Al3GaRu4 (space group No. 47); r²SCAN; absorption of a small sphere in water (400 to 700 nm) 27 μm²/μm³; absorption of a small sphere in water (700 to 1350 nm) 2.4 μm²/μm³
magnesium thioindate(100) surface (space group No. 227); r²SCAN+rVV10 (remark: may be polar); surface energy 0.9 J/m2
TaCu2AgS4(100) surface (space group No. 111), a half-occupied layer of Cu termination above 2 S, from the bulk band edges; HSE; surface electron affinity 2.5 eV
BeSr2Si2O7 (space group No. 15); PBE0; band gap by PBE0 7.16 eV
YSm2Na3S6 (space group No. 12); r²SCAN shifted to the HSE06 gap (remark: 4f levels left out); onset of direct absorption at 1 per μm 3.88 eV; calculated onset above band gap 0.72 eV; onset of direct absorption at 10 per μm 3.94 eV; direct absorption at 589 nm 0.00 per μm; efficiency of an ideal solar cell 0.5 μm thick by direct absorption 0.2 %
CuZr4P(101) surface (space group No. 124), 2 Zr termination above CuP; r²SCAN; outer atoms move out from slab middle (Zr) -0.17 Å
Zn2AgZr (space group No. 123); r²SCAN; volume 17 Å³/atom
MnZr2Sc (space group No. 139); r²SCAN; reflectance (450 nm) 56 %; reflectance (550 nm) 63 %; reflectance (633 nm) 60 %; reflectance (650 nm) 60 %